Within r²SCAN+rVV10, K<sub>2</sub>CuF<sub>4</sub> (I4/mmm) is found to have a unit cell volume of 209.4 Å³, a number of atoms in the cell of 14 and a volume per atom of 14.96 Å³.
TiPtSi (P6<sub>3</sub>mc) was studied in MS1, where its unit-cell volume (6 atoms) equals 90.97 Å³.
Within r²SCAN+rVV10, Ti<sub>2</sub>BCl<sub>2</sub> (R-3m) is found to have a unit cell volume (hexagonal axes) of 242.2 Å³ and a number of atoms in the cell of 15.
Within OFR2, CrPt<sub>6</sub>Pb (P4/mmm) is found to have a cell volume V (8 atoms) of 126.2 Å³.
PbMg3Cl8 (R-3m) was studied in r²SCAN+rVV10, where its unit-cell volume (hexagonal axes) equals 882.7 Å³ and its number of atoms in the cell equals 36.
Ca<sub>3</sub>Ge<sub>3</sub>V<sub>2</sub>O<sub>12</sub> (P-1) was studied in r²SCAN+U, where its conventional cell volume equals 939.2 Å³ and its number of formula units Z equals 4.
CaRu<sub>2</sub>O<sub>6</sub> (Pnma) was studied in r2SCAN, where its conventional cell volume equals 417.2 Å³, its number of atoms in the cell equals 36 and its volume per atom equals 11.59 Å³.
NaAgBi<sub>2</sub>W<sub>4</sub>O<sub>16</sub> (Cm) was studied in PBEsol, where its unit cell volume equals 634.8 Å³, its number of formula units Z equals 2 and its volume per atom equals 13.23 Å³.